Ca6SnPbNF (space group F-43m); SevenNet-0 (machine-learned potential); vt (polycrystal) 2.009 km/s; Debye temperature from elastic constants 231.6 K
Ca3Ag6Sn5Si (space group Fmm2); PET-MAD-S 1.6 (machine-learned potential); vt (polycrystal) 1.682 km/s; Debye temperature from elastic constants 196.4 K
CaLaCo4As4 (space group P4/mmm); r²SCAN; vt (polycrystal) 2.729 km/s; Debye temperature from elastic constants 353.2 K
In3GaS4Te2 (space group P1); HSE06; vt (polycrystal) 1.688 km/s; Debye temperature from elastic constants 178.9 K
Ir4P5N3 (space group P1); SevenNet-l3i5 (machine-learned potential); vt (polycrystal) 2.270 km/s; Debye temperature from elastic constants 320.2 K
Cd3HgSSe3 (space group Pm); PET-MAD-S 1.6 (machine-learned potential); vt (polycrystal) 1.583 km/s; Debye temperature from elastic constants 174.5 K
Ti3Ru3Ir2PtSn3 (space group Imm2); r²SCAN; vt (polycrystal) 2.808 km/s; Debye temperature from elastic constants 373.6 K
ScLaO3 (space group C2/c); GGA-PBEsol; vt (polycrystal) 3.637 km/s; Debye temperature from elastic constants 512.6 K
Cu3AsSe4 (space group Pc); PET-MAD-S 1.6 (machine-learned potential); vt (polycrystal) 1.560 km/s; Debye temperature from elastic constants 188.2 K; vs observed: Cu3AsSe4 (I-42m): transverse speed of sound 2.1 km/s (298 K, ultrasound); Cu3AsSe4 (sphalerite, F-43m): Debye temperature 169 K
AgGaSeSO8 (space group C2/m), C2/m ordering, 100% unlike pairs; MACE-MPA-0+D3(BJ) (machine-learned potential); vt (polycrystal) 2.094 km/s; Debye temperature from elastic constants 293.1 K